Calculated properties

## As2 Ba1 Cr1 Ni1 [I-4m2], under 16 GPa pressure
GGA-PBEsol results
frequency of the lowest Γ-point optical mode (negative values denote imaginary frequencies): 132.7 cm⁻¹